Ga<sub>3</sub>LaBaO<sub>7</sub> [Cmm2, #35] by HSE → theoretical smallest valence-to-conduction band separation at the same k-point 5.12 eV, theoretical E<sub>g</sub>^SOC 5.10 eV
Sn<sub>4</sub>AlGaNa<sub>2</sub> [P2<sub>1</sub>, #4] by HSE → theoretical smallest valence-to-conduction band separation at the same k-point 1.06 eV
LiTaF6 [R-3] by GW (G₀W₀@r²SCAN) → theoretical smallest valence-to-conduction band separation at the same k-point 11.36 eV, renormalisation factor Z at the valence-band maximum 0.79, QP renormalization factor Z<sub>CBM</sub> 0.85, theoretical E<sub>g</sub>^SOC 11.16 eV, theoretical minimum vertical band gap in the presence of SOC 11.22 eV
GaSc<sub>2</sub>N<sub>3</sub> [P-3m1, #164] by r²SCAN → theoretical smallest valence-to-conduction band separation at the same k-point 2.38 eV